Calculated properties

LuTa3O9 (Pnma) was studied in r2SCAN meta-GGA, where its electron self-trapping energy equals 0.10 eV and its self-trapped electron level depth equals 0.64 eV.